DFT results

## C2ClNO (space group P-1), at 0.5 gigapascals
r2SCAN+D3(BJ) results
remark: doubtful
hole effective mass (harmonic mean over directions): 4.072 mₑ

## gold(111) [Fm-3m]/lead iodide (0001) [P63mc]
r2SCAN+rVV10 results
remark: this method failed a lab check: work of separation
work of interfacial separation: 0.426 J m⁻²

## LiLa2Mg2Ge3 (space group C2/m), no spin
r2SCAN results
mean atomic volume: 23.5 Å³/atom

## YbIn(110) [Pm-3m]/cobalt monosilicide (110) [P213]
r2SCAN+rVV10 results
work of interfacial separation: 2.35 J m⁻²
shortest interatomic distance across the interface: 2.58 Å
contact potential Vc: -1.83 eV

## HfNi2Ga on 6H-SiC(0001)
r2SCAN with HSE06 band edges results
remark: this method failed its lab check
n-type barrier height: 0.82 eV
p-type barrier height: 2.09 eV

## Al2InMn (space group I4/mcm)
r2SCAN results
mean atomic volume: 17.8 Å³/atom

## CsSn2As3O12 (space group R-3c)
r2SCAN results
ratio of bulk to shear moduli (K/G): 2.28
longitudinal sound velocity vL: 5.83 km s⁻¹
transverse speed of sound: 3.07 km s⁻¹
mean sound speed: 3.43 km s⁻¹
Debye temperature (ΘD): 410 K
minimum phonon thermal conductivity: 1.1 W/(m K)

## a-(SiO2)0.876(P2O5)0.067(La2O3)0.056
r2SCAN+rVV10 results
remark: a learned potential made the glass; this method failed its lab check; its conductivities tend to be low
AF thermal conductivity at 300 K: 0.747 W/(m K)
Dth at 300 K: 0.439 mm²/s